DFT results

crystal  space group  system  theory  frequency below which heat is carried (50%) [cm-1]  frequency below which heat is carried (90%) [cm-1]
ZnMgS2  P-4m2  at 600 K  DFT (r2SCAN)  58  139
Lu2BaTe4  Pnma  at 600 K  r2SCAN+rVV10  32  77
In2BaAs2  P2/m  at 600 K  r2SCAN+rVV10  34  83
mullite-type Al5O9B  -  at 300 K  DFT (r2SCAN)  88  273